## La2PdSb2 (P63mc)
r2SCAN+rVV10 results
N(EF) including spin-orbit coupling: 0.12 per eV per atom

## HfGaAl6 (Cmmm)
r2SCAN meta-GGA results
N(EF) including spin-orbit coupling: 0.39 per eV per atom

## Ba2IrAuGe (P4/nmm)
r2SCAN meta-GGA results
N(EF) including spin-orbit coupling: 0.66 per eV per atom

## BiSb (Imm2)
r2SCAN+rVV10 results
N(EF) including spin-orbit coupling: 0.04 per eV per atom

## Sc2RhAu (P4/mmm)
r2SCAN meta-GGA results
N(EF) including spin-orbit coupling: 0.53 per eV per atom

## RaSr3Pd2O4F4 (P4mm)
r2SCAN meta-GGA results
N(EF) including spin-orbit coupling: 0.24 per eV per atom

## Ag2HgSnTe4 (I-42m)
r2SCAN+rVV10 results
N(EF) including spin-orbit coupling: 0.007 per eV per atom

## In2SnGeP4 (Fmm2)
r2SCAN meta-GGA results
N(EF) including spin-orbit coupling: 0.09 per eV per atom